r2SCAN meta-GGA predicts that Bi3InO6 [R-3, no. 148] has an elastic stiffness C15 of -4.7 GPa.